## LiCm2OsO6 (P21/c)
r2SCAN meta-GGA results
total magnetic moment: 11 μB per formula unit
J$_{s}$: 1.07 T

## CrCmS$_{3}$ (Pnma)
r2SCAN meta-GGA results
total magnetic moment: 0.00 μB per formula unit

## CmOI (P4/nmm)
r²SCAN+rVV10 results
total magnetic moment: 0.00 μB per formula unit